We ran r2SCAN+rVV10 on Cs₂Gd₆N₂Te₇ (C2/m, no. 12) and found that its unit-cell volume (Z = 2) is 1130 Å³.
When NiMn₂VO₆ (R3, no. 146) is calculated with r2SCAN+rVV10, the unit-cell volume (hexagonal axes) is 289.2 Å³ and the number of atoms in the cell is 30.
When Na2GaI3 (C2/c) is calculated with hybrid DFT (HSE06), the unit-cell volume is 844.0 Å³ and the number of atoms in the cell is 24.
When La2HgF8 (Immm) is calculated with DFT (r2SCAN), the unit-cell volume is 287.1 Å³ and the number of atoms in the cell is 22.
We ran r2SCAN+rVV10 on Y₂SnTe (R3̄m, no. 166) and found that its unit-cell volume (hexagonal axes, Z = 3) is 358.0 Å³.
We ran DFT (PBE) on TiIrO3 (R3c) and found that its unit-cell volume (hexagonal axes, Z = 6) is 329.4 Å³.
When ScPt₂ (I4₁/amd, no. 141) is calculated with DFT (r2SCAN), the unit-cell volume is 391.2 Å³, the number of formula units Z is 8 and the volume per atom is 16.30 Å³.
When Au2HgGeS2Te2 (Fmm2) is calculated with DFT (r2SCAN), the unit-cell volume is 868.2 Å³, the number of formula units Z is 4 and the volume per atom is 27.13 Å³.
We ran r2SCAN+D3(BJ)-ATM on Fr₂AgGaF₆ (Fm3̄m, no. 225) and found that its unit-cell volume (Z = 4) is 698.1 Å³.
We ran PET-OMAD-S (machine-learned potential) on Ga₈Al₃ (C2/m, no. 12) (remark: doubtful: it relaxed to a cell whose proportions differ from the given one's by over 8%) and found that its unit-cell volume is 376.7 Å³, its number of formula units Z is 2 and its volume per atom is 17.12 Å³.
When thallium arsenic selenide (Tl₃AsSe₃) (R3m, no. 160) is calculated with DFT (PBEsol), the unit-cell volume (hexagonal axes, 21 atoms) is 580.2 Å³ and the volume per atom is 27.63 Å³.
We ran DFT (r2SCAN) on ZnP₂H₄ (I4̄2d, no. 122) and found that its unit-cell volume (28 atoms) is 458.6 Å³.
We ran r2SCAN+SOC on OsPdBi (F4̄3m, no. 216) and found that its unit-cell volume is 243.3 Å³ and its number of formula units Z is 4.
We ran PET-OMAD-S (machine-learned potential) on Cu3AgHg2Sn2S4Se4 (P1) and found that its unit-cell volume (Z = 1) is 367.9 Å³ and its volume per atom is 23.00 Å³.
When HfVO₄ (C2/m, no. 12) is calculated with r2SCAN+U, the unit-cell volume (24 atoms) is 311.5 Å³.
We ran DFT (PBEsol) on Nb2V2CN3 (Pm) and found that its unit-cell volume is 77.39 Å³ and its number of formula units Z is 1.
We ran DFT (PBEsol) on KLi₄NBr₂ (R3̄m, no. 166) and found that its unit-cell volume (hexagonal axes, Z = 3) is 428.1 Å³ and its volume per atom is 17.84 Å³.
We ran DFT (r2SCAN) on Ba₈SrAu₄ReO₁₆ (Pm, no. 6) and found that its unit-cell volume (30 atoms) is 567.6 Å³ and its volume per atom is 18.92 Å³.
We ran DFT (PBEsol) on Pt₃Ga₇ (Im3̄m, no. 229) and found that its unit-cell volume (40 atoms) is 673.1 Å³.
When Si₇C (Pm, no. 6) is calculated with DFT (r2SCAN), the unit-cell volume is 138.4 Å³ and the number of atoms in the cell is 8.
We ran PET-OMAD-S (machine-learned potential) on BaCaGeS₄ (P2₁/m, no. 11) and found that its unit-cell volume is 345.7 Å³, its number of formula units Z is 2 and its volume per atom is 24.69 Å³.
When Ta2Ru3VN6 (P-6m2) is calculated with DFT (PBEsol), the unit-cell volume is 120.6 Å³ and the number of formula units Z is 1.
We ran revTPSS on CuAuSn (F4̄3m, no. 216) and found that its unit-cell volume is 236.5 Å³ and its number of formula units Z is 4.
When LiAgGa₂Se₃Te (P1, no. 1) is calculated with vdW-DF-cx, the unit-cell volume is 207.8 Å³ and the number of formula units Z is 1.
We ran DFT (r2SCAN) on Zr₃Fe₂Pd₂As₄ (Pm, no. 6) and found that its unit-cell volume (Z = 1) is 193.7 Å³.
We ran SevenNet-l3i5+D3(BJ) (machine-learned potential) on Hg₂Ge₂P₃As (C2, no. 5) and found that its unit-cell volume (16 atoms) is 371.1 Å³.
When YInSe₃ (R3c, no. 161) is calculated with DFT-LDA, the unit-cell volume (hexagonal axes, 30 atoms) is 787.4 Å³.
When YP₂ (P6/mmm, no. 191) is calculated with MACE-MPA-0 (machine-learned potential), the unit-cell volume is 55.72 Å³, the number of atoms in the cell is 3 and the volume per atom is 18.57 Å³.
When La₄Ga (P4̄2₁c, no. 114) is calculated with DFT (r2SCAN), the unit-cell volume (Z = 2) is 336.1 Å³.
We ran DFT (r2SCAN) on aluminum nitride (AlN) (Fm3̄m, no. 225) and found that its unit-cell volume is 65.63 Å³ and its number of atoms in the cell is 8.
We ran DFT (r2SCAN) on Cd2Be2S3Se (R3m) and found that its unit-cell volume (hexagonal axes) is 488.8 Å³ and its number of atoms in the cell is 24.
When low-temperature tetragonal La₂CoO₄ is calculated with DFT (r2SCAN), the unit-cell volume (Z = 4) is 386.1 Å³.